LDA predicts that Rb2LiSi4As5Te2 in Cmc21 has a total magnetic moment per atom of 0.00 μ_B/atom.